Computed values

BaPdGa [P2_13, cubic] / the learned potential PET-MAD / E(lowest other structure found) − E(crystal) from an ML potential at its own optimized geometries 71 meV atom⁻¹